## rhombohedral SrLa2HfO6 (R-3, No. 148)
HSE06 results
unit cell volume (hexagonal axes): 474.7 Å³
number of atoms in the cell: 30